First-principles data

Na4PNF2 in P3m1 / PET-MAD-S 1.6 (machine-learned potential) / cell volume (8 atoms): 126.5 Å³